DFT results

[r2SCAN meta-GGA] BeAs [Cmcm, #63]: unit cell volume = 261.9 Å³, number of atoms in the cell = 16, volume per atom = 16.37 Å³
[r2SCAN meta-GGA] HfTi₂TaO₈ [Pm, #6]: unit cell volume (12 atoms) = 136.9 Å³
[MACE-MPA-0 (machine-learned potential)] MnFe₂ [Cmcm, #63]: unit cell volume (Z = 4) = 124.0 Å³
[DFT (PBEsol)] BaSr₂Sn₃O₉ [P4/mmm, #123]: unit cell volume (Z = 1) = 204.4 Å³
[DFT (PBEsol)] MoFe₃Si₂ [P4/mmm, #123]: unit cell volume = 66.50 Å³, number of formula units Z = 1, volume per atom = 11.08 Å³
[DFT (PBEsol)] In₂Ga₄AlP₇ [Imm2, #44]: unit cell volume (28 atoms) = 604.1 Å³
[DFT (PBEsol)] PtAgCu [I4mm]: unit cell volume = 85.74 Å³, number of formula units Z = 2
[DFT (PBEsol)] Ca₃Zn₂Ga [P-3m1, #164]: unit cell volume (Z = 2) = 282.7 Å³, volume per atom = 23.56 Å³